First-principles data

| Crystal | Space group | Theory | Mean net atomic charge of Sr from Bader analysis [e] | Mean net atomic charge of Mg from Bader analysis [e] | Mean net atomic charge of Rh from Bader analysis [e] | Mean net atomic charge of Cu from Bader analysis [e] |
|---|---|---|---|---|---|---|
| rhombohedral SrMgRhCu | No. 160 | r²SCAN | 1.34 | 1.43 | -1.90 | -0.86 |